Calculated properties

crystal & space group & method & result \\
\hline
Rb4BeP2 & C2/m & r²SCAN+rVV10 & cell volume (14 atoms) 448.3 Å³ \\
α-aluminum trifluoride & - & PET-MAD-S 1.6 (machine-learned potential) & unit cell volume (hexagonal axes, Z = 6) 257.2 Å³; volume per atom 10.71 Å³ \\